We ran DFT-PBEsol on Al2B4As3PSb2 [Cm] and found that its unit cell volume is 424.2 Å³ and its number of formula units Z is 2.